DFT results

Q: What does r²SCAN give for Sr<sub>5</sub>Ge<sub>2</sub>Si (No. 140)?
A: The CIELAB lightness is 74, the colour parameter a* is -4, the CIELAB yellow-blue coordinate b* is -4 and the CIELAB chroma is 6.

Q: What does r²SCAN + SOC give for hole transport in BaCa<sub>2</sub>In<sub>6</sub>O<sub>12</sub> (No. 174) (remark: The holes are so heavy that they may hop rather than move in bands, which the calculation assumes)?
A: The (PF/τ)_max (300 K) is 14 ×10¹⁰ W/(m K² s) and the (PF/τ)_max (900 K) is 18 ×10¹⁰ W/(m K² s).

Q: What does r²SCAN+U give for ZnMn<sub>2</sub>GeO<sub>6</sub> (No. 146)?
A: The maximum phonon frequency is 669 cm^-1, the mean phonon frequency is 375 cm^-1, the Debye temperature from the mean phonon frequency is 719 K, the maximum phonon gap is 15 cm^-1, the zero-point vibrational energy (ZPVE) is 69.7 meV/atom and the specific heat at constant volume at 298 K is 0.543 J g⁻¹ K⁻¹.

Task: estimate the MS-PBEl result for ZrGeO4 (I41/a).
Answer: ΔH<sub>f</sub> -2.53 eV per atom

Q: What does r²SCAN+U+rVV10 give for C<sub>3</sub>H<sub>3</sub>LiMnO<sub>6</sub> (No. 198) (remark: without LO-TO splitting)?
A: The highest Γ-point phonon frequency is 2924 cm^-1.

Task: estimate the HSE result for Li on Sr's site in Sr3SiO (Pnma) (site 8d at 0.22 0.03 0.72).
Answer: (−/0) thermodynamic transition level above the valence band edge 0.00 eV and (−/0) thermodynamic transition level below the conduction band edge 0.70 eV

Q: What does r²SCAN give for BaVO<sub>2</sub>(SeO<sub>3</sub>)F (No. 61)?
A: The density of states effective mass for electrons is 29 mₑ, the effective density of states in the conduction band at 300 K is 4e+21 per cm³, the energy separation between the two lowest conduction bands is 0.00 eV, the hole eff. mass is 5.8 mₑ, the valence-band density-of-states effective mass is 5.8 mₑ and the effective DOS N<sub>v</sub> (T = 300 K) is 3.5e+20 per cm³.

Q: What does r²SCAN give for K<sub>3</sub>Ta<sub>2</sub>AsS<sub>11</sub>(010) surface (No. 9) (a half layer of K termination above S, a half layer of K and S)?
A: The half the trace of the surface stress tensor (tensile positive) is 0.0 N/m.

Task: estimate the r²SCAN result for Ca<sub>2</sub>Ir<sub>2</sub>Ga<sub>3</sub>Al (No. 8).
Answer: mean Bader basin volume V<sub>Bader</sub> of Ca 13.9 Å³, mean Bader basin volume V<sub>Bader</sub> of Ir 29.5 Å³, mean Bader basin volume V<sub>Bader</sub> of Ga 19.2 Å³ and mean Bader basin volume V<sub>Bader</sub> of Al 11.7 Å³

Task: estimate the r²SCAN result for Hf<sub>2</sub>GeAs (No. 166).
Answer: mean atoms-in-molecules (AIM) charge on Hf 1.70 e, mean atoms-in-molecules (AIM) charge on Ge -1.74 e and mean atoms-in-molecules (AIM) charge on As -1.65 e

Task: estimate the HSEsol result for CsRbMgCdSb<sub>2</sub> (No. 25) (1 + 1 superlattice).
Answer: electron effective mass 0.18 mₑ

Task: estimate the r²SCAN+rVV10 result for Ag<sub>2</sub>CuO(SeO<sub>3</sub>) (No. 2).
Answer: density 6.48 g cm⁻³, energy above the lowest-energy combination of other phases 69 meV/atom and atomization energy per atom 3.65 eV per atom